DFT results

With r2SCAN+U+rVV10, we obtain for Cl₆SnV₂ [C2/m] a field gradient Vzz (Sn) of 5.27 ×10²¹ V/m², a field gradient's asymmetry (Sn) of 0.82, a field gradient Vzz (V) of 0.73 ×10²¹ V/m², a field gradient's asymmetry (V) of 0.84, a quadrupole coupling size (V) of 0.919 MHz and a highest NQR line (V) of 0.182 MHz. Calculations on CuLu₂S₄Tl [Cmcm] with r2SCAN yield a field gradient Vzz (Cu) of -2.43 ×10²¹ V/m², a field gradient's asymmetry (Cu) of 0.73, a quadrupole coupling size (Cu) of 12.9 MHz and a highest NQR line (Cu) of 7.01 MHz. Calculations on Zn2FeTeO6 [P1] with r2SCAN+U yield a field gradient Vzz (Fe) of 17.7 ×10²¹ V/m², a field gradient's asymmetry (Fe) of 0.07, a field gradient Vzz (Te) of 3.00 ×10²¹ V/m² and a field gradient's asymmetry (Te) of 0.20. Calculations on Cs₂LiNbS₄ [P1̄] with r2SCAN+rVV10 yield a field gradient Vzz (Li) of -0.057 ×10²¹ V/m², a field gradient's asymmetry (Li) of 0.52, a quadrupole coupling size (Li) of 0.055 MHz, a highest NQR line (Li) of 0.029 MHz, a field gradient Vzz (Nb) of 2.52 ×10²¹ V/m² and a field gradient's asymmetry (Nb) of 0.57. Calculations on Be₃Ge₃Mn₄O₁₂Se [P4̄3n] with r2SCAN+U yield a field gradient Vzz (O) of 8.29 ×10²¹ V/m², a field gradient's asymmetry (O) of 0.69, a quadrupole coupling size (O) of 5.13 MHz, a highest NQR line (O) of 1.43 MHz, a field gradient Vzz (Se) of 0.138 ×10²¹ V/m² and a field gradient's asymmetry (Se) of 0.02. Calculations on F₆LiOs [R3̄] with r2SCAN yield a field gradient Vzz (Li) of -0.013 ×10²¹ V/m², a field gradient's asymmetry (Li) of 0.00, a quadrupole coupling size (Li) of 0.013 MHz, a highest NQR line (Li) of 0.006 MHz, a field gradient Vzz (F) of 14.4 ×10²¹ V/m² and a field gradient's asymmetry (F) of 0.06. With r2SCAN+rVV10, we obtain for Ag₂LaSb₄Y [P4mm] a field gradient Vzz (La) of 4.11 ×10²¹ V/m², a field gradient's asymmetry (La) of 0.00, a quadrupole coupling size (La) of 20.5 MHz, a highest NQR line (La) of 4.39 MHz, a field gradient Vzz (Y) of 1.35 ×10²¹ V/m² and a field gradient's asymmetry (Y) of 0.00. With r2SCAN+rVV10, we obtain for Cs2Cu2PaS4 [C2/m] a field gradient Vzz (Cs) of -10.8 ×10²¹ V/m², a field gradient's asymmetry (Cs) of 0.06, a quadrupole coupling size (Cs) of 0.899 MHz, a highest NQR line (Cs) of 0.193 MHz, a field gradient Vzz (Cu) of -1.53 ×10²¹ V/m² and a field gradient's asymmetry (Cu) of 0.80.